Compound & Symmetry & Functional & Result \\
\hline
CSi$_{7}$ & P$\bar{4}$m2 & MEAM (force field) & volume of the unit cell (Z = 1) 140.4 Å³ \\
InTlMg$_{2}$ & F$\bar{4}$3m & rSCAN & volume of the unit cell (16 atoms) 398.2 Å³ \\